Calculated properties

Formula & Symmetry & System & Method & Remark & Result \\
\hline
LuTi2Ga4 & I4/mmm & - & PBEsol+DMFT & - & Sommerfeld coefficient 16.450 mJ/(mol K²) \\
ErGa3 & Pm-3m & - & r2SCAN meta-GGA & - & distance to the convex hull 16 meV per atom; DOS at the Fermi level 0.42 per eV per atom; bare Sommerfeld coefficient 3.92 mJ/(mol K²); calculated density 8.41 g cm⁻³ \\
K2ZnF4 & I4/mmm & - & r2SCAN meta-GGA & - & CV at 50 K 41.3 J/(mol K); CV at 100 K 98.0 J/(mol K); CV at 200 K 144.2 J/(mol K); CV at 298 K 158.9 J/(mol K); CV at 600 K 170.1 J/(mol K); CV at 1000 K 172.9 J/(mol K) \\
Zr3Ru & Immm & - & PBEsol+DMFT & - & Sommerfeld coefficient 10.268 mJ/(mol K²) \\
MnCuP & Pnma & - & r2SCAN meta-GGA & - & distance to the convex hull 7 meV per atom; E_coh 3.88 eV per atom; DOS at the Fermi level 0.018 per eV per atom; bare Sommerfeld coefficient 0.12 mJ/(mol K²); calculated density 6.15 g cm⁻³ \\
Hg2NpO4 & P-1 & - & r2SCAN+rVV10 & - & CV at 50 K 52.5 J/(mol K); CV at 100 K 86.8 J/(mol K); CV at 200 K 128.8 J/(mol K); CV at 298 K 148.4 J/(mol K); CV at 600 K 166.6 J/(mol K); CV at 1000 K 171.5 J/(mol K) \\
La2NSe & R-3m & - & r2SCAN meta-GGA & - & distance to the convex hull 16 meV per atom; E_coh 5.68 eV per atom; DOS at the Fermi level 0.45 per eV per atom; bare Sommerfeld coefficient 4.24 mJ/(mol K²); calculated density 6.67 g cm⁻³ \\
HfB12 & Fm-3m & element: Hf & r2SCAN, harmonic, at constant volume & - & Cv (r2SCAN, harmonic, T = 298 K) 164 J/(mol K) \\
BiPdIn2S6 & P21/m & - & r2SCAN+rVV10 & - & distance to the convex hull 122 meV per atom; E_coh 3.55 eV per atom; DOS at the Fermi level 0.09 per eV per atom; bare Sommerfeld coefficient 2.1 mJ/(mol K²); calculated density 4.96 g cm⁻³; formation enthalpy with spin-orbit coupling -0.451 eV per atom \\
NbMnCoGa (1 1 0) surface & F-43m & thickness t = 4.2 Å & PBEsol+DMFT & - & Sommerfeld coefficient 50.64 mJ/(mol K²) \\
Ru8Ge & I4/mmm & - & PBEsol+DMFT & - & Sommerfeld coefficient 23.679 mJ/(mol K²) \\
MgCo2AsP & Fmm2 & Fmm2 order & PBEsol+DMFT & - & Sommerfeld coefficient 14.490 mJ/(mol K²) \\
Ti2Mn4Al3C3 & C2/c & - & r2SCAN meta-GGA & - & distance to the convex hull 120 meV per atom; E_coh 5.04 eV per atom; DOS at the Fermi level 0.41 per eV per atom; bare Sommerfeld coefficient 11.5 mJ/(mol K²); calculated density 5.02 g cm⁻³ \\
ScMg2In3 & P-1 & - & r2SCAN meta-GGA & - & distance to the convex hull 87 meV per atom; E_coh 2.69 eV per atom; DOS at the Fermi level 0.48 per eV per atom; bare Sommerfeld coefficient 6.78 mJ/(mol K²); calculated density 5.32 g cm⁻³ \\
Mo2CrRuN4 & P3m1 & - & PBEsol+DMFT & - & Sommerfeld coefficient 17.648 mJ/(mol K²) \\
In(TeO3)F & P21/c & - & r2SCAN+rVV10 & - & CV at 50 K 24.6 J/(mol K); CV at 100 K 57.0 J/(mol K); CV at 200 K 97.8 J/(mol K); CV at 298 K 118.8 J/(mol K); CV at 600 K 140.4 J/(mol K); CV at 1000 K 145.8 J/(mol K) \\
Ca2PtAu & Fm-3m & - & r2SCAN meta-GGA & - & distance to the convex hull 45 meV per atom; E_coh 4.21 eV per atom; DOS at the Fermi level 0.51 per eV per atom; bare Sommerfeld coefficient 4.84 mJ/(mol K²); calculated density 8.86 g cm⁻³; formation enthalpy with spin-orbit coupling -0.852 eV per atom \\
CrNi8 & I4/mmm & - & r2SCAN meta-GGA & - & distance to the convex hull 30 meV per atom; E_coh 4.49 eV per atom; DOS at the Fermi level 1.06 per eV per atom; bare Sommerfeld coefficient 22.59 mJ/(mol K²); calculated density 8.96 g cm⁻³ \\
PdNiSn & P21/m & - & PBEsol+DMFT & - & Sommerfeld coefficient 3.879 mJ/(mol K²) \\
a-S0.71Se0.19In0.1 & - & - & r2SCAN+rVV10 & a learned potential made the glass & phonon contribution to the entropy at room temperature 4.29 k_B per atom; ZPE 37.2 meV per atom \\
ScCo6Ge6 & Imm2 & - & r2SCAN meta-GGA & - & distance to the convex hull 33 meV per atom; E_coh 4.49 eV per atom; DOS at the Fermi level 0.31 per eV per atom; bare Sommerfeld coefficient 9.5 mJ/(mol K²); calculated density 8.28 g cm⁻³ \\
CaPd5P & P4/mmm & - & r2SCAN meta-GGA & - & distance to the convex hull 51 meV per atom; E_coh 4.33 eV per atom; DOS at the Fermi level 0.22 per eV per atom; bare Sommerfeld coefficient 3.64 mJ/(mol K²); calculated density 8.89 g cm⁻³ \\
RhSn2 & I4/mcm & - & r2SCAN meta-GGA & - & S_vib(50 K) 15.9 J/(mol K); S_vib(100 K) 47.7 J/(mol K); S_vib(200 K) 93.0 J/(mol K); S_vib(298 K) 121.5 J/(mol K); S_vib(600 K) 172.8 J/(mol K); S_vib(1000 K) 210.9 J/(mol K) \\
ordered Zr0.125Ti0.875N & Fm-3m & - & r2SCAN meta-GGA & - & distance to the convex hull 33 meV per atom; E_coh 6.71 eV per atom; DOS at the Fermi level 0.43 per eV per atom; bare Sommerfeld coefficient 2.04 mJ/(mol K²); calculated density 5.68 g cm⁻³ \\
MnNi4Ge & C2/m & - & r2SCAN meta-GGA & - & distance to the convex hull 62 meV per atom; E_coh 4.49 eV per atom; DOS at the Fermi level 0.47 per eV per atom; bare Sommerfeld coefficient 6.72 mJ/(mol K²); calculated density 8.83 g cm⁻³ \\
ScTi2Zn9 & R-3m & - & r2SCAN meta-GGA & - & distance to the convex hull 12 meV per atom; E_coh 2.49 eV per atom; DOS at the Fermi level 0.33 per eV per atom; bare Sommerfeld coefficient 9.4 mJ/(mol K²); calculated density 6.66 g cm⁻³ \\
Ag2AuSnS4 & I-42m & - & r2SCAN meta-GGA & - & distance to the convex hull 102 meV per atom; E_coh 3.20 eV per atom; DOS at the Fermi level 0.71 per eV per atom; bare Sommerfeld coefficient 13.28 mJ/(mol K²); calculated density 5.79 g cm⁻³; formation enthalpy with spin-orbit coupling -0.171 eV per atom \\
MnBSi & P21/m & - & PBEsol+DMFT & - & Sommerfeld coefficient 1.293 mJ/(mol K²) \\
HfZrRuRh & F-43m & - & r2SCAN meta-GGA & - & distance to the convex hull 74 meV per atom; E_coh 6.74 eV per atom; DOS at the Fermi level 0.77 per eV per atom; bare Sommerfeld coefficient 7.28 mJ/(mol K²); calculated density 11.41 g cm⁻³; formation enthalpy with spin-orbit coupling -0.798 eV per atom \\
Pt3Zn5Sn2 & P-3m1 & - & PET-MAD, harmonic, at constant volume, on a structure that the potential relaxed and DFT didn't & - & harmonic vibrational heat capacity at T = 298 K using a machine-learning force field (MLFF) 241 J/(mol K) \\
V6Hg2N & P4/mmm & - & PBEsol+DMFT & - & Sommerfeld coefficient 33.102 mJ/(mol K²) \\
SmZrF7 & P21/c & - & r2SCAN meta-GGA & - & CV at 50 K 45.9 J/(mol K); CV at 100 K 106.2 J/(mol K); CV at 200 K 166.5 J/(mol K); CV at 298 K 191.7 J/(mol K); CV at 600 K 215.1 J/(mol K); CV at 1000 K 220.5 J/(mol K) \\